DFT results

Co3Ni (space group Cmmm, no. 65) was studied in r2SCAN, where its average net Bader charge per Co atom equals 0.06 e and its average net Bader charge per Ni atom equals -0.18 e. Within r2SCAN, NaLi2PdCl6 (space group P1) is found to have a minimum Pd–Cl interatomic distance of 2.33 Å, a minimum Li–Cl interatomic distance of 2.42 Å and a minimum Na–Cl interatomic distance of 2.66 Å. Within r2SCAN with HSE06 band edges, Yb substituting for Ag (YbAg) in Ag2ZnIn2S5 (space group Cm, no. 8) (under growth conditions most conducive to the defect, on the 2a site at (0, 0, 0)) (remark: further charges may be stable) is found to have a defect formation energy at mid-gap of 0.76 eV. Ca3Ni6Zn2 (space group Im-3m) was studied in r2SCAN, where its number of interstitial electrons per formula unit equals 0.28. CsErCdTe3 (space group Cmcm) was studied in r2SCAN+rVV10, where its effective mass of holes in the a direction equals 0.21 m_0, its hole eff. mass (c direction) equals 0.99 m_0 and its m*h,b equals 2.4 m_0. CsDyCdSe3 (space group Cmcm, no. 63) was studied in HSE06 (remark: 4f levels left out), where its calculated bandgap energy equals 3.1 eV. In the lab, CsDyCdSe3 (Cmcm) shows a band gap of 2.57 eV (single crystal, (010) face). S substituting for Cl (SCl) (site 2 of 4) in AgCl (silver chloride) (space group R3m, no. 160) (sublattice concentration 1/16) was studied in DD-RSH-CAM (remark: doubtful), where its total spin moment ms of the cell equals 1 Bohr magnetons. Within DD-RSH-CAM, C2ClNO (space group P-1, no. 2) (pressure: 3 GPa) is found to have a calculated bandgap energy of 6.7 eV. BaRhIrZn (space group R3m) was studied in r2SCAN, where its average imaginary part of the interband relative permittivity (800–2500 nm) equals 18. HfTi2SiO8 (space group Imm2, no. 44) was studied in PBEsol, where its calculated largest spacing between adjacent energy levels near the Fermi level equals 1.704 eV and its calculated occupied-unoccupied gap equals 1.704 eV. Within PBEsol, HfTa2TiSi2 (space group Pmc2_1, no. 26) is found to have a cell volume per atom of 16 Å3/atom. Within r2SCAN+rVV10, CdSnAs2 (110) [I-42d] with a RbNdSe2 (10-14) [R-3m] overlayer is found to have a work of separation W_sep of 0.54 J/m², a shortest nearest-neighbor distance across the interface of 2.68 Å and an interface dipole potential step ΔV of -1.07 eV. LiGeBiTe3 (space group P3m1, no. 156) was studied in r2SCAN, where its single-crystal elastic constant C13 equals 16.84 GPa, its single-crystal elastic constant C33 equals 44.74 GPa, its single-crystal elastic constant C44 equals 5.79 GPa, its νH equals 0.320, its longitudinal wave velocity of the polycrystalline aggregate equals 2.772 km/s and its transverse elastic wave velocity in the polycrystal equals 1.426 km/s. CaNiAs2 (space group Cmcm, no. 63) was studied in r2SCAN, where its Vzz at the Ca nucleus equals 0.60 ×10²¹ V/m², its η of the EFG at Ca equals 0.38, its absolute value of the nuclear quadrupole coupling constant of calcium equals 0.589 MHz, its highest Ca NQR frequency equals 0.124 MHz, its Vzz at the Ni nucleus equals 2.44 ×10²¹ V/m² and its η of the EFG at Ni equals 0.29. Within r2SCAN+rVV10 with HSE06 band edges, Si substituting for Al (SiAl) in AuAlSe2 (space group Ibam, no. 72) (at the defect's most favorable μ limit) is found to have a formation energy (charge +1, Fermi level at VBM) of 0.58 eV, a formation energy (charge 0, Fermi level at VBM) of 1.78 eV and a formation energy (charge -1, Fermi level at VBM) of 3.05 eV. Within r2SCAN, RuTe2 (ruthenium ditelluride) (space group Pa-3, no. 205) is found to have a dE_g/dT at room temperature of -0.31 meV/K, a zero-point renormalisation (ZPR) of Eg of -50 meV, a vibrational correction to the energy gap at room temperature including zero-point motion of -112 meV, a band gap shift ΔEg at room temperature relative to 0 K of -62 meV and a mean ε∞ of 17.80. Within r2SCAN shifted to the HSE06 gap, Na2Hg2IrO6 (space group C2/m, no. 12) is found to have a calculated offset of the absorption onset above the band gap of 0.05 eV, a photon energy hν at the 10 per micron onset of direct absorption of 2.13 eV and a photovoltaic efficiency limit of a 0.5 μm film from direct optical transitions of 18.7 %. Within HSE06, Pb7SSe4Te2 (space group R-3m, no. 166) is found to have a calculated minimum vertical band gap of 0.919 eV. Within r2SCAN, AmTeO5 (space group P-1, no. 2) is found to have a spacing between the uppermost valence band and the next one of like spin of 0.00 eV. CCl3F3Ge (space group C2/m) was studied in r2SCAN+D3(BJ)-ATM, where its cell volume per atom equals 22 Å3/atom. Ta8SeS3 (space group I4mm) (at 12 GPa) was studied in r2SCAN+D3(BJ), where its cell volume per atom equals 16 Å3/atom. RbZr2(PO4)3 (rubidium zirconium phosphate) (space group R-3c, no. 167) was studied in r2SCAN, where its calculated Eg (direct) equals 5.16 eV. Mg3BeSe4 (space group I-42m, no. 121) was studied in r2SCAN+rVV10, where its ρ_calc equals 3.51 g/cm3, its signed distance to the hull of all other phases (positive above) equals 51 meV per atom and its cohesive energy equals 3.81 eV per atom. Within HSE06, Ni2In (space group Fd-3m, no. 227) (in the Cu2In lattice) is found to have a near-Fermi-level density of states (DOS, window half-width ≈ 0.2 eV) of 0.713 states/eV per atom, a spin polarization near the Fermi level of -41.43 % and a highest spin magnetic moment among all atomic sites of 0.717 Bohr magnetons.